r²SCAN shifted to the HSE06 gap gives AgPd₂S₃ [P3̄m1, no. 164] a computed absorption onset energy minus bandgap of 0.27 eV, a photon energy at which the direct absorption coefficient reaches 10 μm⁻¹ of 0.95 eV, a coefficient of direct absorption for 589 nm light of 31 per μm and a maximum theoretical PV efficiency for a 0.5-micrometer-thick absorber (direct absorption only) of 13.7 %.

r²SCAN+rVV10 shifted to the HSE06 gap predicts that AlCdGaTe₄ [I4̄, no. 82] has a computed absorption onset energy minus bandgap of 0.19 eV, a photon energy at which the direct absorption coefficient reaches 10 μm⁻¹ of 2.80 eV, a coefficient of direct absorption for 589 nm light of 0.00 per μm and a maximum theoretical PV efficiency for a 0.5-micrometer-thick absorber (direct absorption only) of 16.7 %.

r²SCAN shifted to the HSE06 gap gives F₅IrRb [C2/c, no. 15] a computed absorption onset energy minus bandgap of 0.50 eV, a photon energy at which the direct absorption coefficient reaches 10 μm⁻¹ of 3.79 eV, a coefficient of direct absorption for 589 nm light of 0.00 per μm and a maximum theoretical PV efficiency for a 0.5-micrometer-thick absorber (direct absorption only) of 5.2 %.

r²SCAN shifted to the HSE06 gap gives MnS₃Ti [R3̄, no. 148] a computed absorption onset energy minus bandgap of 0.04 eV, a photon energy at which the direct absorption coefficient reaches 10 μm⁻¹ of 1.60 eV, a coefficient of direct absorption for 589 nm light of 51 per μm and a maximum theoretical PV efficiency for a 0.5-micrometer-thick absorber (direct absorption only) of 30.5 %.

r²SCAN+rVV10 shifted to the HSE06 gap gives RbPd2Se3 [P-3m1] a computed absorption onset energy minus bandgap of 0.05 eV, a photon energy at which the direct absorption coefficient reaches 10 μm⁻¹ of 1.58 eV, a coefficient of direct absorption for 589 nm light of 14 per μm and a maximum theoretical PV efficiency for a 0.5-micrometer-thick absorber (direct absorption only) of 32.0 %.

r²SCAN+U shifted to the HSE06 gap predicts that CsMoO₈V₂ [P1̄, no. 2] has a computed absorption onset energy minus bandgap of 0.09 eV, a photon energy at which the direct absorption coefficient reaches 10 μm⁻¹ of 3.04 eV, a coefficient of direct absorption for 589 nm light of 1.3 per μm and a maximum theoretical PV efficiency for a 0.5-micrometer-thick absorber (direct absorption only) of 27.1 %.

r²SCAN+U shifted to the HSE06 gap gives Fe₂O₂₄P₆Ti₃V [P1, no. 1] a computed absorption onset energy minus bandgap of 0.00 eV, a photon energy at which the direct absorption coefficient reaches 10 μm⁻¹ of 1.60 eV, a coefficient of direct absorption for 589 nm light of 0.00 per μm and a maximum theoretical PV efficiency for a 0.5-micrometer-thick absorber (direct absorption only) of 16.3 %.

r²SCAN+rVV10 shifted to the HSE06 gap gives BiMgSbSr₂ [Cmc2₁, no. 36] a computed absorption onset energy minus bandgap of 0.22 eV, a photon energy at which the direct absorption coefficient reaches 10 μm⁻¹ of 2.15 eV, a coefficient of direct absorption for 589 nm light of 8.2 per μm and a maximum theoretical PV efficiency for a 0.5-micrometer-thick absorber (direct absorption only) of 25.4 %.